Q: What does r²SCAN give for BaCuMg (I4/mmm)?
A: The unscreened intraband plasma energy is 3.83 eV, the smallest eigenvalue of the unscreened plasma frequency tensor is 3.00 eV, the energy of the lowest plasmon mode is 8.46 eV, the Q_LSP (−ε′/ε″) at 633 nm is 1.2, the solar absorptance of an opaque sample is 32 % and the light transmittance τv of a 10 nm layer is 43 %.

Q: What does r2SCAN shifted to the HSE06 gap give for BaRu2Xe5F22 (Fmmm)?
A: The long-wavelength refractive index is 1.68, the ε∞ is 2.81, the n at 589 nm is 1.71, the long-wavelength birefringence is 0.207, the optical anisotropy Δn (589 nm) is 0.225 and the Abbe number is 25.

Task: estimate the r2SCAN with HSE06 band edges result for La replacing Ca (La_{Ca}) in Ca4NiO6 (R-3c) (18e site (0.37, 0, 0.25)) (remark: further charges may be stable).
Answer: number of singly occupied orbitals in the +1 charge state 0.00 and number of singly occupied orbitals in the 0 charge state 1

Q: What does mBEEF give for GaO8V3 (Cm) (-3.6% [010] uniaxial strain)?
A: The maximum local spin moment is 1.469 μ_B.